Computed values

NbW7 in No. 123 was studied in PBEsol+DMFT, where its Sommerfeld coefficient equals 7.104 mJ/(mol K²).